| formula | space group | method | lowest optical phonon frequency at Γ (imaginary shown as negative) [cm-1] |
|---|---|---|---|
| YPdP | P63/mmc | r2SCAN | 67.05 |